Simulation summary

Compound; Symmetry; System; Functional; Remark; Result
calcium ferrite-type O4Sc2Sr; -; N-on-O substitution, on the 4c site with fractional coordinates (0.29, 0.25, 0.84); r2SCAN with HSE06 band edges; -; "Ec − ε(3+/2+) 4.73 eV; Ec − ε(2+/+) 4.67 eV; ε(+/0) − Ev 0.96 eV; Ec − ε(+/0) 4.20 eV"
Ba2TiSnO6 (barium titanium tin oxide); Fm-3m, No. 225; Al-on-Sn substitution; r2SCAN with HSE06 band edges; further charges may be stable; Ec − ε(+/-) 3.61 eV
spinel In2O4Zn; Fd-3m, No. 227; native O interstitial; r2SCAN with HSE06 band edges; -; "Ec − ε(2+/+) 2.58 eV; ε(+/0) − Ev 1.40 eV; Ec − ε(+/0) 1.55 eV"
o-HfO2; Pca2_1, No. 29; Fe at an interstitial site; r2SCAN with HSE06 band edges; further charges may be stable; "Ec − ε(4+/3+) 5.14 eV; ε(3+/2+) − Ev 2.04 eV; Ec − ε(3+/2+) 4.04 eV; ε(2+/+) − Ev 3.01 eV; Ec − ε(2+/+) 3.08 eV"
V2O5; Cc; C on O's site, site 4a at 0.39 0.24 0.61; DD-RSH-CAM; -; Ec − ε(4+/3+) 2.94 eV
RbLuO2 (rubidium lutetium oxide); R-3m, No. 166; Cl-on-O substitution; r2SCAN with HSE06 band edges; further charges may be stable; Ec − ε(+/0) 0.04 eV
Bi6O15P2Zn; C2, No. 5; native O interstitial; r2SCAN with HSE06 band edges; -; "Ec − ε(3+/2+) 3.34 eV; ε(2+/+) − Ev 0.87 eV; Ec − ε(2+/+) 3.19 eV; ε(+/0) − Ev 1.02 eV; Ec − ε(+/0) 3.04 eV"
Bi2O6Se; Ccce, No. 68; Bi-site vacancy; r2SCAN with HSE06 band edges; further charges may be stable; "Ec − ε(2+/+) 2.78 eV; ε(+/3-) − Ev 1.14 eV; Ec − ε(+/3-) 2.39 eV"